compound  symmetry  method  result
RbCdIrI4Cl2  C2  r2SCAN meta-GGA  conventional cell volume (18 atoms) 677.0 Å³
orthorhombic SiS2  Ibam  PET-MAD-S 1.6+D3(BJ) (machine-learned potential)  unit-cell volume (Z = 4) 296.0 Å³